Computed values

Task: estimate the DFT-r2SCAN result for Ti$_3$Ta$_2$Si$_4$ in P2$_1$/c, monoclinic.
Answer: conventional cell volume 269.1 Å³ and number of formula units Z 2